Computed values

CoTi2VO6 (space group R3, no. 146); PBE+U; volume of the unit cell (hexagonal axes): 322.8 Å³; number of atoms in the cell: 30